DFT results

With r2SCAN-L, we obtain for CrB-type NbB an average DOS within approximately ±0.4 eV of the Fermi level of 0.249 states/eV per atom.
With r²SCAN, we obtain for monoclinic Pd₆CuTe [C2/m] a 5p orbital population per Te atom (occupied states) of 3.8 and a mean energy of the filled tellurium 5p states measured from the Fermi level of -5.45 eV.
Calculations on NaLi8NSe3 [Pm-3m] with r2SCAN shifted to the HSE06 gap yield a threshold energy for direct absorption of 10 per micrometer of 4.43 eV, a direct contribution to the absorption coefficient at 589 nm of 0.00 per μm and an ideal solar cell efficiency η (thickness L = 0.5 μm, direct absorption) of 1.1 %.
With perturbation theory (r2SCAN), we obtain for monoclinic HgZn₃Sb₈ [P2₁] (temperature: 600, bands: hse06, carriers: holes, doping: 19) a high-frequency dielectric constant ε∞ used in the AMSET calculation of 13.9.
With r²SCAN, we obtain for Na2Cd(SO4)2·4H2O [P21/c] an elastic stiffness constant C46 of -0.6 GPa.
Calculations on Pnma Ca2Sn(100) on Fm-3m Na2S(111) with r2SCAN+rVV10 with HSE06 band edges yield a valence band offset (Ca₂Sn relative to Na₂S) of 3.77 eV and a conduction band offset (Ca₂Sn relative to Na₂S) of 0.563 eV.
Calculations on rhombohedral CuSn₂TeS₃ [R3̄m] with r2SCAN+rVV10 yield an energy above the ground-state hull of 51 meV per atom, an atomization energy per atom of 3.63 eV/atom, a theoretical density of 5.17 g/cm³ and a SOC-corrected formation energy of -0.365 eV/atom.
With r2SCAN-L, we obtain for tetragonal Ta₂WMo₃ [P4/mmm] an average DOS within approximately ±0.2 eV of the Fermi level of 0.479 states/eV per atom.
Calculations on Ce2O3 [P-3m1] with r2SCAN+U yield a m*_DOS (electrons) of 6.2 m_0, an effective density of states in the conduction band at 300 K of 3.9e+20 cm⁻³, an energy difference from the first conduction band to the next with the same spin of 0.48 eV, an effective mass (holes) of 43 m_0, a DOS effective mass m*_DOS (holes) of 38 m_0 and a VB effective density of states at 300 K of 5.8e+21 cm⁻³.
With GGA-PBEsol, we obtain for orthorhombic Sr₂Fe₃O₃S₂ [Pbam] a ΔHf of -1.51 eV/atom.
Calculations on trigonal Zr₆O (112̄0) [P3̄1m] with r²SCAN yield an E_surf of 1.87 J m-2.
With r2SCAN+rVV10, we obtain for triclinic CaSn(CO₃)₂ [P1̄] a theoretical density of 3.61 g/cm³, an energy relative to competing phases of 94 meV per atom and an atomization energy per atom of 5.76 eV/atom.
With r2SCAN+rVV10, we obtain for tetragonal Ba₂IrSbN [P4/mmm] an intraband plasma frequency of 4.04 eV, an RMS Fermi velocity of 7.30 ×10⁵ m/s, a product of resistivity and mean free path of 23.3 ×10⁻¹⁶ Ω m², a minimum plasma frequency of 1.27 eV, a highest plasma frequency ωp in any direction of 6.77 eV and a figure of merit ρλ along the optimal transport axis of 8.59 ×10⁻¹⁶ Ω m².
With r2SCAN+rVV10, we obtain for hexagonal Ba₃Sb₂P [P6̄2m] an average electron effective mass of 0.22 m_0.
Calculations on the (001) surface of ZrGa [I41/amd] (ending in Zr over Ga) with r²SCAN yield an outward relaxation of surface Zr atoms relative to the slab center of -0.22 Å.
With r²SCAN, we obtain for ThMgIn2 [P4/mmm] a magnetic moment per atom of 0.00 μB/atom.
Calculations on Na5Ti2S6 [C2/c] with r²SCAN yield a spin splitting between the valence band edges of 1.42 eV and an absolute difference between majority- and minority-spin CBM energies of 0.21 eV.
With r²SCAN, we obtain for orthorhombic MgPt₂In₂ [Pmmn] a Pt 5d projected DOS at the Fermi level (states/eV per Pt atom) of 0.30, an In 5s projected DOS at the Fermi level (states/eV per In atom) of 0.080 and an In 5p projected DOS at the Fermi level (states/eV per In atom) of 0.44.
With GGA-PBEsol, we obtain for In3GaAsPSb2 [Cm] (-1.5% biaxial strain in the (001) plane) a softest optical mode frequency at q = 0 (negative if unstable) of 31.93 cm⁻¹.
Calculations on hole carriers in orthorhombic Ca₂(PO₄)Cl [Pbcm] with HSE06 + spin-orbit coupling yield a thermopower at 900 K for a doping level of 1e+18 cm⁻³ of 770 μV/K, a thermopower at 900 K for a doping level of 1e+19 cm⁻³ of 572 μV/K, a thermopower at 900 K for a doping level of 1e+20 cm⁻³ of 373 μV/K and a thermopower at 900 K for a doping level of 1e+21 cm⁻³ of 169 μV/K.
Calculations on monoclinic Sc₃ZrRu [C2/m] with r²SCAN yield an avg. Bader vol. (Sc) of 15.0 Å3, an avg. Bader vol. (Zr) of 31.2 Å3 and an avg. Bader vol. (Ru) of 31.3 Å3.
Calculations on monoclinic Pb₄SSe₂Te [P2/m] (biaxial ε∥ = -1.6%, (001) plane) with PET-OMat-S (machine-learned potential) yield an energy relative to the unstrained structure of 2.615 meV per atom and a half-trace of the in-plane stress tensor (compression negative) of -0.880 GPa.
Calculations on orthorhombic NiRu₆₃ [Fmm2] with r²SCAN yield an average volume per atom of 13.4 A^3/atom.
With r²SCAN, we obtain for trigonal Sc₃Mg₂In [P3̄m1] a 3d orbital population per Sc atom (occupied states) of 2.0, a mean energy of the filled scandium 3d states measured from the Fermi level of -1.10 eV, a 5s orbital population per In atom (occupied states) of 1.3, a mean energy of the filled indium 5s states measured from the Fermi level of -5.89 eV, a 5p orbital population per In atom (occupied states) of 3.2 and a mean energy of the filled indium 5p states measured from the Fermi level of -2.11 eV.